Calculated properties

r2SCAN+rVV10 predicts that Ba3MnN3 (space group P63/m, no. 176) has a largest principal plasma frequency of 2.70 eV and a plasma frequency anisotropy ω_p,max/ω_p,mid of 7.8.

r2SCAN+rVV10 gives BaSi3 (space group P63/mmc) a largest principal plasma frequency of 9.40 eV and a plasma frequency anisotropy ω_p,max/ω_p,mid of 3.4.

r2SCAN+rVV10 gives hexagonal KW3O9 (space group P6/mmm, no. 191) a largest principal plasma frequency of 4.76 eV and a plasma frequency anisotropy ω_p,max/ω_p,mid of 1.7.